Calculations on Al3InAs4 in I4/mmm with CHGNet 0.3.0 (machine-learned potential) yield a unit cell volume of 324.9 Å³ and a number of formula units Z of 2. Calculations on PbSb in Pm-3m with DFT (r2SCAN) yield a unit cell volume (2 atoms) of 58.90 Å³. Calculations on hafnium dioxide (HfO2) in Pbcn with revPBE yield a unit cell volume (Z = 4) of 151.8 Å³. Calculations on PbKCl3 in R-3 with r2SCAN+rVV10 yield a unit cell volume (hexagonal axes) of 989.1 Å³ and a number of atoms in the cell of 30.